Calculated properties

When Mn2GaC MAX phase (P63/mmc) is calculated with r²SCAN+rVV10, the net magnetic moment is 0.00 μB per atom. We ran optB86b-vdW on rhombohedral Fe3Zn (R-3m) (ferromagnetic order) and found that its net magnetic moment is 1.82 μB per atom. We ran DFT (r2SCAN) on tetragonal TiMnCu4Ga2 (P4/mmm) and found that its net magnetic moment is 0.51 μB per atom. When monoclinic C3Bi2Se2 (C2/m) is calculated with DFT (r2SCAN), the net magnetic moment is 0.00 μB per atom. When TiRhBi3 (Cmmm) is calculated with r²SCAN+rVV10, the net magnetic moment is 0.00 μB per atom. We ran DFT (r2SCAN) on Sc7ZrO4 (R3m) and found that its net magnetic moment is 0.00 μB per atom. We ran DFT (r2SCAN) on orthorhombic Ca3B7C13 (Pmm2) and found that its net magnetic moment is 0.00 μB per atom. When trigonal Ba2Sr4Al3Sb3O18 (P-3m1) is calculated with DFT (r2SCAN), the net magnetic moment is 0.00 μB per atom. We ran DFT (r2SCAN) on tetragonal Ti4Fe (I4/m) and found that its net magnetic moment is 0.14 μB per atom. We ran r²SCAN+U on monoclinic Ag2MnF8 (C2/m) and found that its net magnetic moment is 0.00 μB per atom. When hexagonal FeNi6Sb (P-6m2) is calculated with DFT (r2SCAN), the net magnetic moment is 0.73 μB per atom. We ran DFT (r2SCAN) on MnP-type CoAs and found that its net magnetic moment is 0.17 μB per atom. When tetragonal GaAlP2 (P-4m2) is calculated with r²SCAN+rVV10, the net magnetic moment is 0.00 μB per atom. When Na4Li2ZrTi3Te9 (P3m1) is calculated with DFT (r2SCAN) (remark: the magnetic order is undecided), the net magnetic moment is 0.19 μB per atom. When SrScSb (I4/mmm) is calculated with r²SCAN+rVV10, the net magnetic moment is 0.26 μB per atom. We ran DFT (r2SCAN) on hexagonal Dy3Ag3Si2Ge (P-62m) and found that its net magnetic moment is 1.63 μB per atom. We ran DFT (r2SCAN) on tetragonal Ti2NiIr2CuGa2 (P-4m2) and found that its net magnetic moment is 0.00 μB per atom. When beta-SrCN2 is calculated with r²SCANh, the net magnetic moment is 0.00 μB per atom. When hexagonal CsNbW2Se6 (P-62m) is calculated with r²SCAN+rVV10, the net magnetic moment is 0.00 μB per atom. We ran DFT (r2SCAN) on marcasite-type NiSe2 and found that its net magnetic moment is 0.00 μB per atom. We ran DFT (r2SCAN) on trigonal BaSrMn4O8 (P-31m) and found that its net magnetic moment is 1.14 μB per atom. We ran DFT (LDA) on orthorhombic Sc4ZrN5 (Immm) and found that its net magnetic moment is 0.00 μB per atom. We ran r²SCAN+U on Ce2Te4O11 (C2/c) and found that its net magnetic moment is 0.12 μB per atom. We ran r²SCAN+rVV10 on C12H8CuN6O7 (C2/c) and found that its net magnetic moment is 0.03 μB per atom.